DFT results

## ScZrTaO6 (P4_2nm, No. 102), hole carriers
HSE06 + spin-orbit coupling results
Seebeck coefficient S at T = 900 K and doping concentration 1e+18 cm⁻³: 717 μV/K
Seebeck coefficient S at T = 900 K and doping concentration 1e+19 cm⁻³: 518 μV/K
Seebeck coefficient S at T = 900 K and doping concentration 1e+20 cm⁻³: 322 μV/K
Seebeck coefficient S at T = 900 K and doping concentration 1e+21 cm⁻³: 142 μV/K

## LiH2C5O4 (P-1, No. 2), conduction-band electrons
HSE06 + spin-orbit coupling results
remark: The electrons are so heavy that they may hop rather than move in bands, which the calculation assumes
Seebeck coefficient S at T = 900 K and doping concentration 1e+18 cm⁻³: -762 μV/K
Seebeck coefficient S at T = 900 K and doping concentration 1e+19 cm⁻³: -563 μV/K
Seebeck coefficient S at T = 900 K and doping concentration 1e+20 cm⁻³: -364 μV/K
Seebeck coefficient S at T = 900 K and doping concentration 1e+21 cm⁻³: -156 μV/K

## Cu2BeGeTe4 (I-4, No. 82), conduction-band electrons
r²SCAN + spin-orbit coupling results
remark: The undoped crystal's own electrons and holes change the coefficient by 10 μV/K or more up to 10¹⁹ per cm³ at 300 K, up to 10¹⁹ at 600 K and up to 10²⁰ at 900 K, and the second set's often at heavier doping and lower temperature too. Those values hang on the gap, and on giving electrons and holes the same relaxation time. r2SCAN usually makes a gap too narrow. HSE06 gives these bands a gap of 0.52 eV
Seebeck coefficient S at T = 900 K and doping concentration 1e+18 cm⁻³: -13 μV/K
Seebeck coefficient S at T = 900 K and doping concentration 1e+19 cm⁻³: -33 μV/K
Seebeck coefficient S at T = 900 K and doping concentration 1e+20 cm⁻³: -134 μV/K
Seebeck coefficient S at T = 900 K and doping concentration 1e+21 cm⁻³: -84 μV/K

## antiperovskite Sc3TlC, conduction-band electrons
r²SCAN + spin-orbit coupling results
remark: The undoped crystal's own electrons and holes change the coefficient by 10 μV/K or more up to 10²⁰ per cm³ at 300 K, up to 10²⁰ at 600 K and up to 10²¹ at 900 K, and the second set's often at heavier doping and lower temperature too. Those values, of which some even have their sign reversed, hang on the overlap, and on giving electrons and holes the same relaxation time. r2SCAN can close a real gap. HSE06 gives these bands no gap
Seebeck coefficient S at T = 900 K and doping concentration 1e+18 cm⁻³: 7 μV/K
Seebeck coefficient S at T = 900 K and doping concentration 1e+19 cm⁻³: 4 μV/K
Seebeck coefficient S at T = 900 K and doping concentration 1e+20 cm⁻³: -20 μV/K
Seebeck coefficient S at T = 900 K and doping concentration 1e+21 cm⁻³: -123 μV/K

## BiInO2 (P63/mmc), electrons
r²SCAN + spin-orbit coupling results
remark: The undoped crystal's own electrons and holes change the coefficient by 10 μV/K or more up to 10²¹ per cm³ at 300 K, up to 10²¹ at 600 K and up to 10²¹ at 900 K, and the second set's often at heavier doping and lower temperature too. Those values, of which some even have their sign reversed, hang on the overlap, and on giving electrons and holes the same relaxation time. r2SCAN can close a real gap
Seebeck coefficient S at T = 900 K and doping concentration 1e+18 cm⁻³: 1 μV/K
Seebeck coefficient S at T = 900 K and doping concentration 1e+19 cm⁻³: 1 μV/K
Seebeck coefficient S at T = 900 K and doping concentration 1e+20 cm⁻³: 2 μV/K
Seebeck coefficient S at T = 900 K and doping concentration 1e+21 cm⁻³: 4 μV/K

## Ca10(PO4)6Se (P-3, No. 147), conduction-band electrons
HSE06 + spin-orbit coupling results
Seebeck coefficient S at T = 900 K and doping concentration 1e+18 cm⁻³: -626 μV/K
Seebeck coefficient S at T = 900 K and doping concentration 1e+19 cm⁻³: -428 μV/K
Seebeck coefficient S at T = 900 K and doping concentration 1e+20 cm⁻³: -237 μV/K
Seebeck coefficient S at T = 900 K and doping concentration 1e+21 cm⁻³: -72 μV/K

## HoB2C2 (P4/mbm, No. 127), conduction-band electrons
r²SCAN + spin-orbit coupling results
remark: The undoped crystal's own electrons and holes change the coefficient by 10 μV/K or more up to 10²⁰ per cm³ at 300 K, up to 10²¹ at 600 K and up to 10²¹ at 900 K, and the second set's often at heavier doping and lower temperature too. Those values hang on the overlap, and on giving electrons and holes the same relaxation time. r2SCAN can close a real gap. In the DFT code and without spin-orbit coupling, HSE06 gives these bands no gap
Seebeck coefficient S at T = 900 K and doping concentration 1e+18 cm⁻³: -13 μV/K
Seebeck coefficient S at T = 900 K and doping concentration 1e+19 cm⁻³: -13 μV/K
Seebeck coefficient S at T = 900 K and doping concentration 1e+20 cm⁻³: -13 μV/K
Seebeck coefficient S at T = 900 K and doping concentration 1e+21 cm⁻³: -12 μV/K

## LaCuW2O8 (P-1, No. 2), hole carriers
HSE06 + spin-orbit coupling results
Seebeck coefficient S at T = 900 K and doping concentration 1e+18 cm⁻³: 779 μV/K
Seebeck coefficient S at T = 900 K and doping concentration 1e+19 cm⁻³: 581 μV/K
Seebeck coefficient S at T = 900 K and doping concentration 1e+20 cm⁻³: 382 μV/K
Seebeck coefficient S at T = 900 K and doping concentration 1e+21 cm⁻³: 182 μV/K

## tungstenite (tungsten(IV) sulfide) (P6_3/mmc, No. 194), conduction-band electrons
HSE06 + spin-orbit coupling results
Seebeck coefficient S at T = 900 K and doping concentration 1e+18 cm⁻³: -754 μV/K
Seebeck coefficient S at T = 900 K and doping concentration 1e+19 cm⁻³: -556 μV/K
Seebeck coefficient S at T = 900 K and doping concentration 1e+20 cm⁻³: -358 μV/K
Seebeck coefficient S at T = 900 K and doping concentration 1e+21 cm⁻³: -168 μV/K

## MgGa2SiAs4 (I-42m, No. 121), hole carriers
HSE06 + spin-orbit coupling results
Seebeck coefficient S at T = 900 K and doping concentration 1e+18 cm⁻³: 657 μV/K
Seebeck coefficient S at T = 900 K and doping concentration 1e+19 cm⁻³: 460 μV/K
Seebeck coefficient S at T = 900 K and doping concentration 1e+20 cm⁻³: 272 μV/K
Seebeck coefficient S at T = 900 K and doping concentration 1e+21 cm⁻³: 124 μV/K

## Ba3SrSb2O9 (P-1), holes
HSE06 + spin-orbit coupling results
remark: The holes are so heavy that they may hop rather than move in bands, which the calculation assumes
Seebeck coefficient S at T = 900 K and doping concentration 1e+18 cm⁻³: 827 μV/K
Seebeck coefficient S at T = 900 K and doping concentration 1e+19 cm⁻³: 629 μV/K
Seebeck coefficient S at T = 900 K and doping concentration 1e+20 cm⁻³: 431 μV/K
Seebeck coefficient S at T = 900 K and doping concentration 1e+21 cm⁻³: 234 μV/K

## Bi2Sn3Se6 (R-3m), electrons
r²SCAN + spin-orbit coupling results
remark: The undoped crystal's own electrons and holes change the coefficient by 10 μV/K or more up to 10²⁰ per cm³ at 300 K, up to 10²⁰ at 600 K and up to 10²⁰ at 900 K, and the second set's often at heavier doping and lower temperature too. Those values, of which some even have their sign reversed, hang on the overlap, and on giving electrons and holes the same relaxation time. r2SCAN can close a real gap. HSE06 gives these bands a gap of 0.06 eV
Seebeck coefficient S at T = 900 K and doping concentration 1e+18 cm⁻³: 84 μV/K
Seebeck coefficient S at T = 900 K and doping concentration 1e+19 cm⁻³: 79 μV/K
Seebeck coefficient S at T = 900 K and doping concentration 1e+21 cm⁻³: -89 μV/K